Simulation summary

At the r2SCAN+rVV10 level, Cmcm YSi(010) on Pna21 ZnCl2(010) shows a shortest interfacial contact distance of 2.37 angstrom and an interface dipole of -2.25 eV. At the r2SCAN+rVV10 level, GaAlS₃ [Cmc2₁] (T/K = 600) shows a median speed of heat-carrying phonons along the lowest-κ direction of 1.9 km s⁻¹ and a median τ of heat-carrying phonons along the direction of lowest κ of 33 ps. At the r2SCAN+U level, tetragonal SrCrO₃ [P4/mmm] shows a Sr 4d PDOS at EF (states/eV/Sr atom) of 0.097, a Cr 3d PDOS at EF (states/eV/Cr atom) of 1.43 and an O 2p PDOS at EF (states/eV/O atom) of 0.40. According to r2SCAN+U, Li₄Cu₃MnO₈ [R-3m] has an unsigned quadrupole coupling constant (QCC) of Mn of 1.04 MHz and a highest nuclear quadrupole resonance frequency of manganese of 0.313 MHz. At the DFT-r2SCAN level, Nb₂PdS₅ [C2/m] (remark: metallic, and in good metals electrons carry most of the heat) shows a B/G of 3.19, a vl of 4.30 km s⁻¹, a speed of sound (transverse waves) of 2.02 km s⁻¹, a mean sound velocity vm of 2.28 km s⁻¹, a Debye temp. of 253 K and a minimal lattice thermal conductivity (k_min) of 0.65 W/(m·K). Experimentally, Nb2PdS5 (C2/m) has a Debye temperature of 251.7 K (polycrystal, calorimetric, nominal composition, Pd content may deviate, low-temperature specific heat). At the r2SCAN+rVV10 level, I41/amd Sn(100) on Ibam SiS2(010) (remark: this method failed a lab check: work of separation) shows a work of separation (WoS) of 0.24 J/m². According to r2SCAN+rVV10, Zn₃PBr₂F [Pm] has an electron effective mass at 5° from the normal to the bc plane of 0.33 m0 and an electron effective mass perpendicular to that direction of 0.26 m0. At the DFT-r2SCAN level, V₃Ga [Cmcm] shows an elastic stiffness constant C44 of 67.2 GPa, an elastic stiffness constant C55 of 102 GPa and an elastic stiffness constant C66 of 86.3 GPa. At the r2SCAN+rVV10 level, CdTe [Pmmn] shows a mean atoms-in-molecules (AIM) charge on Cd of 0.60 e and a mean atoms-in-molecules (AIM) charge on Te of -0.60 e. At the r2SCAN+rVV10 level, La₂RhSe [R-3m] shows a reflectance at a wavelength of 450 nm of 41 %, a reflectance at a wavelength of 550 nm of 39 %, a reflectance at a wavelength of 633 nm of 33 % and a reflectance at a wavelength of 650 nm of 32 %. At the r2SCAN+rVV10 level, a-Se-Si-Ge (35 at.% Si and 29 at.% Ge, balance Se) (remark: a learned potential made the glass) shows an electronic dielectric constant of 11.1 and a static dielectric constant of 14.1. At the r2SCAN+rVV10 level, C₅H₁₀Cl₄N₃O₂P₃ [P-1] shows an E_above_hull of 175 meV/atom, a crystal binding energy relative to isolated atoms of 4.15 eV atom⁻¹ and a ρ_calc of 1.82 g/cm3. At the DFT-r2SCAN level, fergusonite LuNbO₄ [C2/c] shows a formation energy of a surface O vacancy of 6.06 eV. According to r2SCAN+D3(BJ), Zr2S3Se [Cm] has a mean atomic volume of 19 Å³/atom. According to r2SCAN+rVV10 with HSE06 band edges, a MgGeO₃ (010) [C2/c]/ZnSe (110) [F-43m] junction has a valence band offset ΔEv (positive if lower in ZnSe) of -2.26 eV and a conduction band offset ΔEc (positive if lower in ZnSe) of -0.0189 eV. According to r2SCAN+rVV10, PbTe [Cm] has a distance between the nearest lead and tellurium atoms of 3.00 angstrom.